monoclinic ThAg3Br2Cl6 [C2/m, no. 12]; r²SCAN+rVV10; nearest neighbours (Ag–Br) 2.64 Å; nearest neighbours (Th–Cl) 2.69 Å
cubic PtCs2I6 [Fm-3m, no. 225]; r²SCAN+rVV10; vibrational free energy (50 K) 12 meV/atom; vibrational free energy (100 K) 1 meV/atom; vibrational free energy (200 K) -37 meV/atom; vibrational free energy (298 K) -86 meV/atom; vibrational free energy (600 K) -283 meV/atom; vibrational free energy (1000 K) -605 meV/atom
orthorhombic MoTa7Si4 [Immm, no. 71], close dopant pair; MS0; density of states within about 0.4 eV of the Fermi level 0.611 states/eV per atom
monoclinic CdSe2O5 [C2/c, no. 15], holes; r²SCAN+SOC; Seebeck coefficient at 900 K (doping 1e+18 per cm³) 813 μV/K; Seebeck coefficient at 900 K (doping 1e+19 per cm³) 614 μV/K; Seebeck coefficient at 900 K (doping 1e+20 per cm³) 416 μV/K; Seebeck coefficient at 900 K (doping 1e+21 per cm³) 219 μV/K
AgCuCdGeSe4 [I-4], Nd on Cd's site, in the growth that favours it most; r²SCAN+rVV10 with HSE06 band edges; formation energy with Fermi level at valence band top (charge +1) 0.88 eV; formation energy with Fermi level at valence band top (charge 0) 1.69 eV; formation energy with Fermi level at valence band top (charge -1) 3.17 eV
orthorhombic Al4AgTe7 [Pmn2_1, no. 31]; r²SCAN+rVV10; mean Bader basin volume (Ag) 29.9 Å³; mean Bader basin volume (Al) 8.7 Å³; mean Bader basin volume (Te) 47.8 Å³
Ta2Nb2Pd [I4/mmm]; r2SCAN meta-GGA; quadrupole coupling size (Nb) 22.6 MHz; highest NQR line (Nb) 3.77 MHz; field gradient Vzz (Pd) -6.93 ×10²¹ V/m²; field gradient's asymmetry (Pd) 0.00; quadrupole coupling size (Pd) 111 MHz; highest NQR line (Pd) 33.2 MHz
monoclinic PtSnTiTe6 [Cm, no. 8], under biaxial strain of -1.2% in the (010) plane; r²SCAN+rVV10; calculated band gap 0.00 eV
zircon-type VLaO4, substitutional Cl on the O site (Cl_O); r²SCAN with HSE06 band edges; zero phonon line (hole capture at charge 0) 3.14 eV; relaxation energy (hole capture at charge 0) 0.98 eV; mean phonon energy (hole capture at charge 0) 79 meV; emission peak if radiative (hole capture at charge 0) 2.16 eV; emission width at 300 K (hole capture at charge 0) 0.69 eV
cubic IrYNaH6 [F-43m, no. 216]; r2SCAN meta-GGA (remark: the crystal is unstable); energy to give off H2 0.03 eV per molecule
tau-Ni21B6Sb2; r2SCAN meta-GGA; density 8.86 g/cm³; energy above competing phases -7 meV/atom; cohesive energy 5.07 eV/atom; states at Fermi level 0.61 per eV per atom
Co3Si7 [Im-3m]; r2SCAN meta-GGA; elastic constant (C11) 360 GPa; elastic constant (C12) 98.4 GPa; elastic constant (C44) 116 GPa
AuSb2 contact to Ge(110); r2SCAN meta-GGA; interface energy 0.55 J/m²
FeBe2 [P3m1], (0001) surface; r2SCAN meta-GGA; adsorption energy of whole N2 in r2SCAN -0.72 eV
Au2Zn [Cmc21]; PET-OMat-S (machine-learned potential); bulk modulus 107 GPa
hexagonal CuLa3SiSe7 [P6_3, no. 173], H interstitial (H_i); r²SCAN+rVV10 with HSE06 band edges (remark: further charges may be stable); transition level above valence band (+1/-1) 1.02 eV; transition level below conduction band (+1/-1) 1.26 eV